NaGaH4 in I41/amd by r²SCANh → mean reaction energy for full H₂ release 0.33 eV per molecule, theoretical weight loss on complete H₂ release 4.17 %